Simulation summary

Compound	Functional	d_min (film–substrate) [Å]	Interfacial dipole energy [eV]
tetragonal Zr2Ni (110) on trigonal strontium metaantimonate (11-20)	r²SCAN+rVV10	2.00	-1.21
P63/mmc Ti3SiC2(0001) on P-4m2 AlGaAs2(112) [zincblende (110)]	r²SCAN+rVV10	2.54	0.36